First-principles data

At the r2SCAN+rVV10 level, the (001) surface of Ba3Ag4Bi4 (space group Immm) (ending in half a plane of Ba over 2 Ag and, on the other side, ending in half a plane of Ba over BaBi2) shows a γ_avg of 0.76 J m⁻² and a half the trace of the mean surface stress tensor (tensile positive) of 0.1 N/m. According to HSE06, a Ga-for-Al substitution neighboring a Ga-for-Al substitution (Ga_Al–Ga_Al) in θ-alumina (remark: some electrons of Ga_Al–Ga_Al(-2) may be the host's own; the host may rearrange around Ga_Al–Ga_Al(-2); shallow levels aren't counted) has a q_min (most negative stable charge) of -2 e.